CsBe2ScAl6V2O18 in R-3m by r2SCAN => volume of the conventional unit cell (hexagonal axes, Z = 3) 1033 Å³, volume per atom 11.48 Å³
BaSr3Pd in I4mm by WC => volume of the conventional unit cell 418.0 Å³, number of atoms in the cell 10, volume per atom 41.80 Å³
IrPt4 in #87 by HSE06 => volume of the conventional unit cell (10 atoms) 148.9 Å³
tetragonal U3Si by PET-OMat (a learned potential that was trained on PBE), at its own relaxed structure and not DFT's => volume of the conventional unit cell (Z = 4) 305.4 Å³
SnPb7Si4 in P1 by r2SCAN => volume of the conventional unit cell 366.9 Å³, number of formula units Z 1
B2 RuAl in Pm-3m by CHGNet 0.3.0 (machine-learned potential) => volume of the conventional unit cell (Z = 1) 26.96 Å³
Pb2SnTiO6 in #123 by MACE-MPA-0 (machine-learned potential) => volume of the conventional unit cell (10 atoms) 132.4 Å³
Fe3Br5F2 in #12 by r2SCAN+U+rVV10 => volume of the conventional unit cell (40 atoms) 956.0 Å³, volume per atom 23.90 Å³
Y3ScCu4 in Im-3m by r2SCAN => volume of the conventional unit cell 317.2 Å³, number of atoms in the cell 16
KScZr2O6 in #38 by SevenNet-l3i5+D3(BJ) (machine-learned potential) => volume of the conventional unit cell (20 atoms) 286.7 Å³
B3As3N8 in #6 by PET-OMat-S (machine-learned potential) => volume of the conventional unit cell 140.6 Å³, number of atoms in the cell 14, volume per atom 10.04 Å³
ω-Hf by PBE => volume of the conventional unit cell (3 atoms) 67.07 Å³
TiVCl4 in #13 by r2SCAN+U+rVV10 => volume of the conventional unit cell 266.6 Å³, number of formula units Z 2
Ca3ZnAl4 in Pmmn by r2SCAN => volume of the conventional unit cell (Z = 2) 394.4 Å³
Rb2Li2TiS4 in P42/mcm by r2SCAN+rVV10 => volume of the conventional unit cell 445.7 Å³, number of formula units Z 2, volume per atom 24.76 Å³
TiAg in P4/mmm by rev-vdW-DF2 => volume of the conventional unit cell 33.24 Å³, number of atoms in the cell 2